Simulation summary

Calculations on CuMnAm2O6 (space group P2_1/c) with r2SCAN+U yield a 5f-projected electron count per Am site in the occupied bands of 6.2, an EF-referenced center of mass of the occupied Am 5f partial DOS of -0.96 eV, a 2p-projected electron count per O site in the occupied bands of 4.9 and an EF-referenced center of mass of the occupied O 2p partial DOS of -4.09 eV.

Calculations on Cs2PbIBrCl2 (space group I4mm) with r2SCAN+rVV10 yield a 5p-projected electron count per Cs site in the occupied bands of 6.0, a VBM-referenced center of mass of the occupied Cs 5p partial DOS of -7.63 eV, a 6s-projected electron count per Pb site in the occupied bands of 1.9, a VBM-referenced center of mass of the occupied Pb 6s partial DOS of -6.59 eV, a 6p-projected electron count per Pb site in the occupied bands of 1.4 and a 5p-projected electron count per I site in the occupied bands of 5.6.

Calculations on La3Ag2Sn4 (space group C2/m) with r2SCAN yield a 5d-projected electron count per La site in the occupied bands of 2.1, an EF-referenced center of mass of the occupied La 5d partial DOS of -2.04 eV, a 4f-projected electron count per La site in the occupied bands of 0.1, an EF-referenced center of mass of the occupied La 4f partial DOS of -1.53 eV, a 4d-projected electron count per Ag site in the occupied bands of 9.8 and an EF-referenced center of mass of the occupied Ag 4d partial DOS of -5.28 eV.

Calculations on Zr3Cr8Al (space group P1) with r2SCAN yield a 4d-projected electron count per Zr site in the occupied bands of 3.1, an EF-referenced center of mass of the occupied Zr 4d partial DOS of -1.78 eV, a 3d-projected electron count per Cr site in the occupied bands of 5.0, an EF-referenced center of mass of the occupied Cr 3d partial DOS of -2.01 eV, a 3p-projected electron count per Al site in the occupied bands of 2.6 and an EF-referenced center of mass of the occupied Al 3p partial DOS of -2.81 eV.

Calculations on KCu2VS4 (space group Ama2) with r2SCAN yield a 3p-projected electron count per S site in the occupied bands of 4.7 and a VBM-referenced center of mass of the occupied S 3p partial DOS of -3.27 eV.

Calculations on Hf6ZnGa2 (space group P-62m) with r2SCAN yield a 4p-projected electron count per Ga site in the occupied bands of 2.5 and an EF-referenced center of mass of the occupied Ga 4p partial DOS of -2.38 eV.

With r2SCAN, we obtain for Cu2HfS3 (space group C2/m) a 3d-projected electron count per Cu site in the occupied bands of 9.7, a VBM-referenced center of mass of the occupied Cu 3d partial DOS of -2.30 eV, a 5d-projected electron count per Hf site in the occupied bands of 2.8, a 3p-projected electron count per S site in the occupied bands of 4.7 and a VBM-referenced center of mass of the occupied S 3p partial DOS of -3.76 eV.

With r2SCAN+rVV10, we obtain for Pr(NH2SO3)3·2H2O (space group P-1) a 5d-projected electron count per Pr site in the occupied bands of 1.1, a VBM-referenced center of mass of the occupied Pr 5d partial DOS of -4.09 eV, a 2p-projected electron count per N site in the occupied bands of 4.2, a VBM-referenced center of mass of the occupied N 2p partial DOS of -4.13 eV, a 1s-projected electron count per H site in the occupied bands of 0.4 and a VBM-referenced center of mass of the occupied H 1s partial DOS of -6.50 eV.

With r2SCAN+U, we obtain for MgNiSnO4 (space group Imma) a 2p-projected electron count per O site in the occupied bands of 5.2 and a VBM-referenced center of mass of the occupied O 2p partial DOS of -3.24 eV.

Calculations on LaMg2Ga (space group Cmcm) with r2SCAN yield a 5d-projected electron count per La site in the occupied bands of 2.6, an EF-referenced center of mass of the occupied La 5d partial DOS of -1.74 eV, a 4f-projected electron count per La site in the occupied bands of 0.1, an EF-referenced center of mass of the occupied La 4f partial DOS of -1.18 eV, a 4s-projected electron count per Ga site in the occupied bands of 1.4 and an EF-referenced center of mass of the occupied Ga 4s partial DOS of -6.40 eV.

With r2SCAN+rVV10, we obtain for C13H16O4S2 (space group P2_1) a 3p-projected electron count per S site in the occupied bands of 1.8 and a VBM-referenced center of mass of the occupied S 3p partial DOS of -6.26 eV.

Calculations on NiCrTe4 (space group C2/m) with r2SCAN+rVV10 yield a 5p-projected electron count per Te site in the occupied bands of 4.2 and an EF-referenced center of mass of the occupied Te 5p partial DOS of -3.03 eV.